Q: What does HSE06 + spin-orbit coupling give for holes in ordered GaSb<sub>0.125</sub>As<sub>0.875</sub> (space group #216)?
A: The maximum power factor per unit relaxation time (PF/τ) at room temperature is 5.9 ×10¹⁰ W/(m K² s), the maximum power factor per unit relaxation time (PF/τ) at 600 K is 21 ×10¹⁰ W/(m K² s) and the maximum power factor per unit relaxation time (PF/τ) at 900 K is 41 ×10¹⁰ W/(m K² s).

Q: What does r²SCAN + spin-orbit coupling give for electrons in SnGeSi2 (space group I-42d) (remark: The undoped crystal's own electrons and holes change the coefficient by 10 μV/K or more up to 10¹⁹ per cm³ at 900 K, and the second set's often at heavier doping and lower temperature too. Those values hang on the gap, and on giving electrons and holes the same relaxation time. r2SCAN usually makes a gap too narrow. HSE06 gives these bands a gap of 0.97 eV)?
A: The maximum power factor per unit relaxation time (PF/τ) at room temperature is 21 ×10¹⁰ W/(m K² s), the maximum power factor per unit relaxation time (PF/τ) at 600 K is 75 ×10¹⁰ W/(m K² s) and the maximum power factor per unit relaxation time (PF/τ) at 900 K is 140 ×10¹⁰ W/(m K² s).

Q: What does HSE06 + spin-orbit coupling give for holes in ordered Sn<sub>0.25</sub>Ge<sub>0.75</sub>O<sub>2</sub> (space group #71)?
A: The maximum power factor per unit relaxation time (PF/τ) at room temperature is 4.7 ×10¹⁰ W/(m K² s), the maximum power factor per unit relaxation time (PF/τ) at 600 K is 13 ×10¹⁰ W/(m K² s) and the maximum power factor per unit relaxation time (PF/τ) at 900 K is 24 ×10¹⁰ W/(m K² s).

Q: What does HSE06 + spin-orbit coupling give for negative charge carriers (e⁻) in ScInS<sub>3</sub> (space group #11)?
A: The maximum power factor per unit relaxation time (PF/τ) at room temperature is 14 ×10¹⁰ W/(m K² s), the maximum power factor per unit relaxation time (PF/τ) at 600 K is 36 ×10¹⁰ W/(m K² s) and the maximum power factor per unit relaxation time (PF/τ) at 900 K is 53 ×10¹⁰ W/(m K² s).

Q: What does r²SCAN + spin-orbit coupling give for holes in RbCd4As3 (space group R-3m) (remark: The undoped crystal's own electrons and holes change the coefficient by 10 μV/K or more up to 10¹⁹ per cm³ at 300 K, up to 10²⁰ at 600 K and up to 10²⁰ at 900 K, and the second set's often at heavier doping and lower temperature too. Those values, of which some even have their sign reversed, hang on the gap, and on giving electrons and holes the same relaxation time. r2SCAN usually makes a gap too narrow)?
A: The (PF/τ)_max (300 K, abs(S) ≥ 100 μV/K) is 3.4 ×10¹⁰ W/(m K² s) and the (PF/τ)_max (600 K, abs(S) ≥ 100 μV/K) is 13 ×10¹⁰ W/(m K² s).

Task: estimate the HSE06 + spin-orbit coupling result for holes in Ga4SnSb2Se (space group I-42m).
Answer: (PF/τ)_max (300 K, abs(S) ≥ 100 μV/K) 4.8 ×10¹⁰ W/(m K² s) and (PF/τ)_max (600 K, abs(S) ≥ 100 μV/K) 21 ×10¹⁰ W/(m K² s)

Q: What does HSE06 + spin-orbit coupling give for negative charge carriers (e⁻) in AgPdRhO<sub>4</sub> (space group #74)?
A: The maximum power factor per unit relaxation time (PF/τ) at room temperature is 15 ×10¹⁰ W/(m K² s), the maximum power factor per unit relaxation time (PF/τ) at 600 K is 34 ×10¹⁰ W/(m K² s) and the maximum power factor per unit relaxation time (PF/τ) at 900 K is 47 ×10¹⁰ W/(m K² s).

Q: What does r²SCAN + spin-orbit coupling give for holes in BaLaCuTeS2 (space group Cmcm) (remark: The undoped crystal's own electrons and holes change the coefficient by 10 μV/K or more up to 10¹⁸ per cm³ at 900 K, and the second set's often at heavier doping and lower temperature too. Those values hang on the gap, and on giving electrons and holes the same relaxation time. r2SCAN usually makes a gap too narrow. HSE06 gives these bands a gap of 1.60 eV)?
A: The maximum power factor per unit relaxation time (PF/τ) at room temperature is 8.7 ×10¹⁰ W/(m K² s), the maximum power factor per unit relaxation time (PF/τ) at 600 K is 16 ×10¹⁰ W/(m K² s) and the maximum power factor per unit relaxation time (PF/τ) at 900 K is 22 ×10¹⁰ W/(m K² s).

Q: What does HSE06 + spin-orbit coupling give for electrons in Ca3Al3NbSi2O14 (space group P321)?
A: The maximum power factor per unit relaxation time (PF/τ) at room temperature is 13 ×10¹⁰ W/(m K² s), the maximum power factor per unit relaxation time (PF/τ) at 600 K is 17 ×10¹⁰ W/(m K² s) and the maximum power factor per unit relaxation time (PF/τ) at 900 K is 15 ×10¹⁰ W/(m K² s).

Q: What does HSE06 + spin-orbit coupling give for holes in BaSrTiO<sub>4</sub> (space group #107)?
A: The maximum power factor per unit relaxation time (PF/τ) at room temperature is 28 ×10¹⁰ W/(m K² s), the maximum power factor per unit relaxation time (PF/τ) at 600 K is 46 ×10¹⁰ W/(m K² s) and the maximum power factor per unit relaxation time (PF/τ) at 900 K is 51 ×10¹⁰ W/(m K² s).

Q: What does HSE06 + spin-orbit coupling give for negative charge carriers (e⁻) in LaY<sub>3</sub>S<sub>6</sub> (space group #11)?
A: The maximum power factor per unit relaxation time (PF/τ) at room temperature is 3.9 ×10¹⁰ W/(m K² s), the maximum power factor per unit relaxation time (PF/τ) at 600 K is 9.4 ×10¹⁰ W/(m K² s) and the maximum power factor per unit relaxation time (PF/τ) at 900 K is 14 ×10¹⁰ W/(m K² s).

Task: estimate the HSE06 + spin-orbit coupling result for holes in CaSc<sub>2</sub>S<sub>4</sub> (space group #62).
Answer: maximum power factor per unit relaxation time (PF/τ) at room temperature 5.1 ×10¹⁰ W/(m K² s), maximum power factor per unit relaxation time (PF/τ) at 600 K 13 ×10¹⁰ W/(m K² s) and maximum power factor per unit relaxation time (PF/τ) at 900 K 24 ×10¹⁰ W/(m K² s)

Task: estimate the HSE06 + spin-orbit coupling result for holes in Na<sub>2</sub>W<sub>4</sub>O<sub>13</sub> (sodium tetratungstate) (space group #12).
Answer: maximum power factor per unit relaxation time (PF/τ) at room temperature 10 ×10¹⁰ W/(m K² s), maximum power factor per unit relaxation time (PF/τ) at 600 K 20 ×10¹⁰ W/(m K² s) and maximum power factor per unit relaxation time (PF/τ) at 900 K 28 ×10¹⁰ W/(m K² s)

Task: estimate the HSE06 + spin-orbit coupling result for holes in collinsite (Ca<sub>2</sub>Mg(PO<sub>4</sub>)<sub>2</sub>·2H<sub>2</sub>O).
Answer: maximum power factor per unit relaxation time (PF/τ) at room temperature 6.8 ×10¹⁰ W/(m K² s), maximum power factor per unit relaxation time (PF/τ) at 600 K 11 ×10¹⁰ W/(m K² s) and maximum power factor per unit relaxation time (PF/τ) at 900 K 14 ×10¹⁰ W/(m K² s)

Task: estimate the r²SCAN + spin-orbit coupling result for negative charge carriers (e⁻) in BiAlTeO<sub>6</sub> (space group #149).
Answer: (PF/τ)_max (300 K, abs(S) ≥ 100 μV/K) 4.7 ×10¹⁰ W/(m K² s)

Q: What does r²SCAN + spin-orbit coupling give for negative charge carriers (e⁻) in proustite silver orthothioarsenite?
A: The maximum power factor per unit relaxation time (PF/τ) at room temperature is 17 ×10¹⁰ W/(m K² s), the maximum power factor per unit relaxation time (PF/τ) at 600 K is 40 ×10¹⁰ W/(m K² s) and the maximum power factor per unit relaxation time (PF/τ) at 900 K is 54 ×10¹⁰ W/(m K² s).

Q: What does r²SCAN + spin-orbit coupling give for negative charge carriers (e⁻) in Li<sub>3</sub>Sc(BO<sub>3</sub>)<sub>2</sub> (space group #14)?
A: The maximum power factor per unit relaxation time (PF/τ) at room temperature is 9.7 ×10¹⁰ W/(m K² s), the maximum power factor per unit relaxation time (PF/τ) at 600 K is 14 ×10¹⁰ W/(m K² s) and the maximum power factor per unit relaxation time (PF/τ) at 900 K is 14 ×10¹⁰ W/(m K² s).

Task: estimate the r²SCAN + spin-orbit coupling result for holes in TiNb<sub>2</sub>O<sub>7</sub> (titanium niobate) (space group #8) (remark: The holes are so heavy that they may hop rather than move in bands, which the calculation assumes).
Answer: maximum power factor per unit relaxation time (PF/τ) at room temperature 8.4 ×10¹⁰ W/(m K² s), maximum power factor per unit relaxation time (PF/τ) at 600 K 17 ×10¹⁰ W/(m K² s) and maximum power factor per unit relaxation time (PF/τ) at 900 K 23 ×10¹⁰ W/(m K² s)

Task: estimate the HSE06 + spin-orbit coupling result for holes in Ba<sub>4</sub>Te<sub>2</sub>SeS (space group #10).
Answer: (PF/τ)_max (300 K, abs(S) ≥ 100 μV/K) 3.2 ×10¹⁰ W/(m K² s) and (PF/τ)_max (600 K, abs(S) ≥ 100 μV/K) 15 ×10¹⁰ W/(m K² s)

Task: estimate the HSE06 + spin-orbit coupling result for holes in ZnGa<sub>2</sub>Se<sub>2</sub>S<sub>2</sub> (space group #5).
Answer: maximum power factor per unit relaxation time (PF/τ) at room temperature 15 ×10¹⁰ W/(m K² s), maximum power factor per unit relaxation time (PF/τ) at 600 K 42 ×10¹⁰ W/(m K² s) and maximum power factor per unit relaxation time (PF/τ) at 900 K 66 ×10¹⁰ W/(m K² s)

Q: What does r²SCAN + spin-orbit coupling give for negative charge carriers (e⁻) in TiGeO<sub>4</sub> (space group #14)?
A: The maximum power factor per unit relaxation time (PF/τ) at room temperature is 5.9 ×10¹⁰ W/(m K² s), the maximum power factor per unit relaxation time (PF/τ) at 600 K is 24 ×10¹⁰ W/(m K² s) and the maximum power factor per unit relaxation time (PF/τ) at 900 K is 43 ×10¹⁰ W/(m K² s).

Q: What does r²SCAN + spin-orbit coupling give for holes in Sr2Zn(OH)6 (space group P21/c) (remark: The holes are so heavy that they may hop rather than move in bands, which the calculation assumes)?
A: The maximum power factor per unit relaxation time (PF/τ) at room temperature is 7.1 ×10¹⁰ W/(m K² s).

Task: estimate the HSE06 + spin-orbit coupling result for negative charge carriers (e⁻) in BaCaMgP<sub>2</sub> (space group #36).
Answer: (PF/τ)_max (300 K, abs(S) ≥ 100 μV/K) 3.6 ×10¹⁰ W/(m K² s), (PF/τ)_max (600 K, abs(S) ≥ 100 μV/K) 11 ×10¹⁰ W/(m K² s) and (PF/τ)_max (900 K, abs(S) ≥ 100 μV/K) 28 ×10¹⁰ W/(m K² s)

Q: What does r²SCAN + spin-orbit coupling give for negative charge carriers (e⁻) in Ti(AsO<sub>4</sub>)F (space group #15)?
A: The maximum power factor per unit relaxation time (PF/τ) at room temperature is 12 ×10¹⁰ W/(m K² s), the maximum power factor per unit relaxation time (PF/τ) at 600 K is 15 ×10¹⁰ W/(m K² s) and the maximum power factor per unit relaxation time (PF/τ) at 900 K is 16 ×10¹⁰ W/(m K² s).

Q: What does HSE06 + spin-orbit coupling give for holes in Cs<sub>3</sub>PdH<sub>5</sub> (space group #127)?
A: The maximum power factor per unit relaxation time (PF/τ) at room temperature is 3.5 ×10¹⁰ W/(m K² s), the maximum power factor per unit relaxation time (PF/τ) at 600 K is 9.2 ×10¹⁰ W/(m K² s) and the maximum power factor per unit relaxation time (PF/τ) at 900 K is 17 ×10¹⁰ W/(m K² s).

Task: estimate the HSE06 + spin-orbit coupling result for negative charge carriers (e⁻) in LaSeF (lanthanum fluoroselenide) (space group #187).
Answer: maximum power factor per unit relaxation time (PF/τ) at room temperature 2.4 ×10¹⁰ W/(m K² s), maximum power factor per unit relaxation time (PF/τ) at 600 K 6.7 ×10¹⁰ W/(m K² s) and maximum power factor per unit relaxation time (PF/τ) at 900 K 12 ×10¹⁰ W/(m K² s)

Q: What does r²SCAN + spin-orbit coupling give for holes in CuBC<sub>4</sub>N<sub>4</sub> (copper(I) tetracyanoborate) (space group #215) (remark: The holes are so heavy that they may hop rather than move in bands, which the calculation assumes)?
A: The maximum power factor per unit relaxation time (PF/τ) at room temperature is 12 ×10¹⁰ W/(m K² s), the maximum power factor per unit relaxation time (PF/τ) at 600 K is 13 ×10¹⁰ W/(m K² s) and the maximum power factor per unit relaxation time (PF/τ) at 900 K is 12 ×10¹⁰ W/(m K² s).

Task: estimate the HSE06 + spin-orbit coupling result for holes in ordered Ga<sub>0.8</sub>Al<sub>0.2</sub>Sb (space group #160).
Answer: maximum power factor per unit relaxation time (PF/τ) at room temperature 4.4 ×10¹⁰ W/(m K² s) and maximum power factor per unit relaxation time (PF/τ) at 600 K 11 ×10¹⁰ W/(m K² s)

Q: What does HSE06 + spin-orbit coupling give for negative charge carriers (e⁻) in Ca<sub>3</sub>ZnO<sub>4</sub> (space group #31)?
A: The maximum power factor per unit relaxation time (PF/τ) at room temperature is 2.7 ×10¹⁰ W/(m K² s), the maximum power factor per unit relaxation time (PF/τ) at 600 K is 7.6 ×10¹⁰ W/(m K² s) and the maximum power factor per unit relaxation time (PF/τ) at 900 K is 14 ×10¹⁰ W/(m K² s).

Task: estimate the HSE06 + spin-orbit coupling result for holes in anorpiment (arsenious sulfide) (space group #2).
Answer: maximum power factor per unit relaxation time (PF/τ) at room temperature 5.3 ×10¹⁰ W/(m K² s), maximum power factor per unit relaxation time (PF/τ) at 600 K 12 ×10¹⁰ W/(m K² s) and maximum power factor per unit relaxation time (PF/τ) at 900 K 17 ×10¹⁰ W/(m K² s)

Task: estimate the r²SCAN + spin-orbit coupling result for holes in C12H21N2NaS (space group P-1) (remark: The holes are so heavy that they may hop rather than move in bands, which the calculation assumes).
Answer: maximum power factor per unit relaxation time (PF/τ) at room temperature 2.4 ×10¹⁰ W/(m K² s), maximum power factor per unit relaxation time (PF/τ) at 600 K 1.8 ×10¹⁰ W/(m K² s) and maximum power factor per unit relaxation time (PF/τ) at 900 K 1.9 ×10¹⁰ W/(m K² s)

Task: estimate the HSE06 + spin-orbit coupling result for holes in C<sub>6</sub>H<sub>3</sub>CsN<sub>2</sub>O<sub>6</sub> (space group #2) (remark: The holes are so heavy that they may hop rather than move in bands, which the calculation assumes).
Answer: maximum power factor per unit relaxation time (PF/τ) at room temperature 5.0 ×10¹⁰ W/(m K² s), maximum power factor per unit relaxation time (PF/τ) at 600 K 5.4 ×10¹⁰ W/(m K² s) and maximum power factor per unit relaxation time (PF/τ) at 900 K 5.4 ×10¹⁰ W/(m K² s)